First-principles data

[r2SCAN+rVV10] In2HfI2Br4 (C2/m): m_e* at 11° from the (100) plane normal = 1.0 m0, conduction-band effective mass along b = 2.1 m0, electron effective mass at 11° from the c axis = 2.6 m0
[r2SCAN+SOC] BaAgAuGeSe4 (C2) (remark: The undoped crystal's own electrons and holes change the coefficient by 10 μV/K or more up to 10¹⁸ per cm³ at 600 K and up to 10¹⁹ at 900 K, and the second set's often at heavier doping and lower temperature too. Those values hang on the gap, and on giving electrons and holes the same relaxation time. r2SCAN usually makes a gap too narrow. HSE06 gives these bands a gap of 0.81 eV): undoped thermopower S at 300 K with relaxation time inversely proportional to the DOS = 204 μV K⁻¹, undoped thermopower S at 600 K with relaxation time inversely proportional to the DOS = 122 μV K⁻¹, undoped thermopower S at 900 K with relaxation time inversely proportional to the DOS = 114 μV K⁻¹
[B3LYP] β-lithium gallate: C33 = 165 GPa, C44 = 54.6 GPa, C66 = 56.9 GPa
[PBEsol+DMFT at 600 K with U = 10 eV, paramagnetic] orthorhombic iron(II,III) oxide (Imma), u: 10.0, double counting: following, bands: pbesol, kelvin: 600 (remark: probably too wide): band gap of the paramagnetic state from DMFT = 5.1 eV
[r2SCAN+rVV10 and r2SCAN] monoclinic Au2In2Se3S (C2): conduction-band Fröhlich electron–phonon coupling constant = 1.11, polaron binding energy E_pol (electron) = 19 meV, averaged LO-phonon energy E_LO = 16 meV
[DFT (r2SCAN)] Zr4CoZn (P4/mcc): magnitude of C_Q(Co) = 22.4 MHz, highest Co NQR frequency = 4.81 MHz, EFG tensor eigenvalue V_zz for Zn = 3.09 ×10²¹ V/m², η_Q(Zn) = 0.00, magnitude of C_Q(Zn) = 9.11 MHz, highest Zn NQR frequency = 2.73 MHz
[DFT-PBEsol] rhombohedral Hf2Nb2WC5 (R3m), Si_C (next to 6 Hf), 1 out of 20: ΔE_sub = 3.71 eV
[DFT (r2SCAN)] hexagonal Tb2PbN (P63/mmc) (remark: 4f moments left out): net magnetization = 0.00 Bohr magnetons per atom